[GGA-PBE] K2Ba2Cu3F12 [C2/m]: largest atomic moment = 0.72 μB, magnetisation = 0.12 T, lead of parallel spins over the best other order = 9 meV per magnetic atom
[r²SCAN] U9B2N9 [Cmmm], no spin: formation energy = -1.28 eV per atom
[r2SCAN, of the electrons alone, at long wavelengths] ZnAl2SiP4 [Pc]: birefringence = 0.073, refractive index = 2.878
[r2SCAN+U] Sr2FeTaO6 [I4/m]: largest atomic moment = 4.03 μB, magnetisation = 0.00 T, lead of parallel spins over the best other order = -23 meV per magnetic atom
[r2SCANh] ordered ZnSiAs0.5P1.5 [P222_1]: magnetic moment = 0.00 μB per atom
[r2SCAN+rVV10] NaSc(SO4)2 [R3]: volume = 15.2 Å³ per atom
[r²SCAN] CaLu2C6 [C2/m]: volume = 13.4 Å³ per atom
[VASP (PBEsol with hybrid band edges)] cubic GaN crystal with 10^16.5 magnesium atoms per cubic centimeter, grown at 1370 °C and anion share 1 in a hydrogen ambient of 10^−1 bar and subsequently heat-treated at 900 °C (remark: hydrogen from H2 or its compound with the anion, whichever gives it the lower chemical potential): acceptor level = 0.127 eV
[GGA-PBE] WMoO6 [P4mm], V substituting for W, 1 in 4: lattice constant a = 5.296 Å, lattice constant c = 4.128 Å, mean distance from the doped site to its 5 nearest neighbours = 1.834 Å, change in volume per atom = 0.180 %
[r²SCAN] Na2Ag2ZnTe3 [P6_3mc]: theoretical band gap = 0.14 eV
[r2SCAN+rVV10] Na3IrF6 [R-3]: static dielectric constant = 4.7
[GGA-PBE] Ba3In2O6 [I4/mmm]: density = 6.24 g/cm³, energy above competing phases = -5 meV/atom, cohesive energy = 4.77 eV/atom
[r²SCAN] LaFeAsN [P4/nmm]: largest atomic moment = 2.99 μB, magnetisation = 0.00 T, size of the spin polarisation at Fermi level = 0.0 %, lead of parallel spins over the best other order = -270.9 meV per magnetic atom
[GGA-PBEsol] MoP2 [P6/mmm]: formation energy = 0.36 eV per atom
[r2SCAN+U] Li2CoSiO4 [I-42m], gap: HSE06, wavelength: 589, thickness: 500: theoretical Kane energy of the transition across the least direct gap = 0.12 eV
[r²SCAN] RbNaS [P4/nmm]: formation energy = -1.27 eV per atom
[r²SCAN] Ba2PdTeO6 [I4/m]: formation energy = -1.92 eV per atom
[r2SCAN+U] scheelite-type CeGeO4: bulk modulus = 178 GPa
[r2SCAN+U] BaFe2O4 [C2]: formation energy = -2.15 eV per atom
[r²SCAN] NaVMoO6 [P3]: static dielectric constant = 19.6
[r²SCAN] SrVO2N [P4mm]: energy above competing phases = 63 meV/atom
[r2SCAN+rVV10] CsSbB6O12 [R3]: density = 3.14 g/cm³, energy above competing phases = 34 meV/atom, cohesive energy = 6.17 eV/atom
[PET-MAD-S 1.6+D3(BJ) (machine-learned potential)] InGaSSe, sheet, two layers, parallel, S over a hollow: binding energy of the two layers = 0.301 J/m²
[r²SCAN] Ag3AuS2 [I4_132] (remark: without LO-TO splitting): highest zone-center phonon = 306 cm⁻¹